rubidium lanthanum yttrium sulfide Rb4La3YS8 (space group R-3m, no. 166), at 300 K by r2SCAN+rVV10 -> a-axis lattice thermal conductivity 3.0 W/m·K, lattice thermal conductivity along the b axis 3.0 W/m·K, phonon thermal conductivity parallel to c 2.3 W/m·K
GeSb3Se6 (space group R3, no. 146) by r2SCAN+rVV10 -> N_4s(EF) of Ge in states/(eV·Ge atom) 0.44, N_4p(EF) of Ge in states/(eV·Ge atom) 0.27, N_5s(EF) of Sb in states/(eV·Sb atom) 0.059, N_5p(EF) of Sb in states/(eV·Sb atom) 0.055, N_4p(EF) of Se in states/(eV·Se atom) 0.32
intermetallic CeLi2Au3 (space group P4/mmm, no. 123) by HSEsol -> calculated VBM–CBM gap 0.00 eV
B2 AlPd (space group Pm-3m, no. 221) by rev-vdW-DF2 -> average volume per atom 14.3 A^3/atom